DFT results

hexagonal Fe₆Sn₄C [P6₃/mmc, No. 194] was studied in GGA-PBE, where its net moment equals 0.00 μB/formula unit.

Within r²SCAN, FeB4 [Pnnm] is found to have a net moment of 0.18 μB/formula unit.

Within r²SCAN, BaSiO3 [Pnma] is found to have a net moment of 0.00 μB/formula unit.

NaCl-type ErS was studied in GGA-PBE (remark: not the ground state), where its net moment equals 2.25 μB/formula unit.

Cu2FeTi3S8 [R-3m] was studied in r²SCAN, where its net moment equals 0.00 μB/formula unit.

Within r²SCAN, rhombohedral Sc₂MgMn₂Ni₂Cu₂Sb₅ [R3m, No. 160] (remark: the magnetic order is undecided) is found to have a net moment of 9.30 μB/formula unit.

Within r²SCAN, monoclinic AgP₂ [P2₁/c, No. 14] is found to have a net moment of 0.00 μB/formula unit.

MnRhNiGa [Pmmm] was studied in WC (remark: another spin order may be lower), where its net moment equals 4.41 μB/formula unit.